First-principles data

Formula & Space group & Functional & Result \\
\hline
Zn$_{3}$W & Pm$\bar{3}$m, cubic & PBE & cell volume V (Z = 1) 56.66 Å³; volume per atom 14.17 Å³ \\
lithium antimonide & Fm$\bar{3}$m, cubic & vdW-DF-C09 & cell volume V 280.9 Å³; number of atoms in the cell 16; volume per atom 17.56 Å³ \\